Simulation summary

## Ti6VIn in R-3m
r2SCAN results
unit-cell volume (hexagonal axes): 427.0 Å³
number of formula units Z: 3

## K<sub>3</sub>SbO<sub>4</sub> in #13
r²SCAN+rVV10 results
unit cell volume: 254.4 Å³
number of formula units Z: 2

## PtBa<sub>3</sub>LiO<sub>6</sub> in #167
r2SCAN results
unit cell volume (hexagonal axes): 1024 Å³
number of atoms in the cell: 66

## CoSb<sub>3</sub> (cobalt triantimonide) in #204
HSE06 results
unit cell volume (32 atoms): 726.8 Å³